First-principles data

When Li₂AgIn [No. 216] is calculated with r2SCAN, the phonon energy below which half of the resistivity at 77 K lies is 7.7 meV.